Simulation summary

Compound, Symmetry, System, Functional, Remark, Result
ZnGa₂O₄ spinel, -, "Zn interstitial (Znᵢ), at the chemical potential limit most favorable to the defect", r2SCAN with HSE06 band edges, further charges may be stable, charge-state +2 formation energy (EF at the VB maximum) -3.01 eV; charge-state 0 formation energy (EF at the VB maximum) 5.62 eV
monoclinic K₃Bi₂NpS₆, #12, -, r2SCAN+rVV10, -, principal EFG component Vzz at the Bi site -3.23 ×10²¹ V/m²; electric field gradient asymmetry η at the bismuth nucleus 0.01; absolute value of the nuclear quadrupole coupling constant of bismuth 32.9 MHz; highest ν_NQR(Bi) 5.49 MHz
monoclinic CuVO(SeO₃)₂, #14, -, r2SCAN+rVV10, -, AFM ordering temperature (TN) 38 K; mean-field transition temperature TMF 104 K; TCW -110 K; energy width of the spin-wave spectrum 64 meV; fastest spin-wave speed 19 km/s; minimum magnon velocity v_min 5.0 km/s
β-Ni(OH)₂, -, -, r2SCAN+U+rVV10 and HSE06, -, "frequency of the most intense IR-active phonon 514 cm-1; integrated molar absorption coefficient of the strongest IR band 1065 km/mol; sum of infrared (IR) band intensities 1916 km/mol; ωLO,max 3798 cm-1"